Simulation summary

Compound  Space group  Method  Result
Ir(001) on ZnO(11−20) (wurtzite structure)  -  r2SCAN+rVV10  spacing 1.97 Å
BaCoGe  Cmme  r2SCAN+rVV10  net moment 0.0 μB/atom